Ba<sub>2</sub>InSbSe<sub>5</sub> (space group Cmc2<sub>1</sub>, orthorhombic), tin dopant on an antimony site, under the most favorable growth conditions for the defect by r2SCAN+rVV10 with HSE06 band edges (remark: further charges may be stable; By its imaginary polar vibration the perfect crystal would distort at 0 K, and these numbers are for the undistorted form) => defect formation energy E^f for a mid-gap Fermi level 0.14 eV
MgCoCr4O8 (space group I-4m2), at 600 K by r2SCAN+U => frequency below which phonons contribute 50% of κ<sub>L</sub> in 100 nm grains 110 1/cm, frequency below which phonons contribute 90% of κ<sub>L</sub> in 100 nm grains 268 1/cm
lanthanum palladium platinum antimonide La<sub>2</sub>PdPtSb<sub>2</sub> (space group P3m1, trigonal) by r2SCAN+rVV10 => density of electronic states at ε<sub>F</sub> 0.17 per eV per atom
bismuth zirconium tantalum oxide BiZrTaO<sub>6</sub> (space group P-31c, trigonal) by DFT-r2SCAN => upper limit of the phonon spectrum 740 1/cm, average phonon wavenumber 328 1/cm, Debye temperature from the mean phonon frequency 630 K, width of the largest phonon bandgap 41 1/cm, zero-point vibrational energy (ZPVE) 61.0 meV per atom, c<sub>v</sub> at 298 K 0.306 kJ/(kg K)
Na<sub>3</sub>OCl(110) deposited on GeSe(001) by r2SCAN+rVV10 with HSE06 band edges => band offset VBM(Na<sub>3</sub>OCl) − VBM(GeSe) -1.10 eV, band offset CBM(Na<sub>3</sub>OCl) − CBM(GeSe) 1.23 eV
Ag<sub>6</sub>ZnIn<sub>2</sub> intermetallic (space group P4<sub>2</sub>/mnm, tetragonal) by DFT-r2SCAN => E<sub>form</sub> -0.03 eV per atom
europium vanadium oxide Eu<sub>2</sub>VO<sub>4</sub> (space group C2/m, monoclinic) by DFT-HSE06 => calculated E<sub>g</sub> 0.00 eV
Ta<sub>3</sub>Mo<sub>8</sub> intermetallic (space group C2/m, monoclinic), niobium dopant on a tantalum site (site 2 of 2), 1-in-9 replacement by r2SCAN+rVV10 => N(E) within ~0.4 eV of E<sub>F</sub> 0.469 states/eV per atom
silver manganese chromium sulfide AgMnCr<sub>4</sub>S<sub>8</sub> (space group F-43m, cubic), T/K = 600 by DFT-r2SCAN => frequency below which phonons contribute 50% of κ<sub>L</sub> in 100 nm grains 56 1/cm, frequency below which phonons contribute 90% of κ<sub>L</sub> in 100 nm grains 178 1/cm
Hg<sub>2</sub>Cd<sub>4</sub>S<sub>2</sub>Te<sub>3</sub>Se (space group Cm, monoclinic) by DFT (LDA) (remark: doubtful: it includes the strain energy of another functional's geometry) => E<sub>form</sub> -0.34 eV per atom
I4/mmm VNi3(001) on P4/nmm NaMgAs(001) by r2SCAN+rVV10 with HSE06 band edges (remark: this method failed a lab check: a barrier's change between two metals on one substrate) => electron Schottky barrier 0.208 eV, hole Schottky barrier 1.55 eV
Pb<sub>4</sub>SnSe<sub>2</sub>Te<sub>3</sub> (space group Imm2, orthorhombic), (010) in-plane biaxial strain of +4.5% by GFN1-xTB (tight binding) => E(ε) − E(0) 66.54 meV per atom, mean in-plane normal stress in the tension-positive convention 5.893 GPa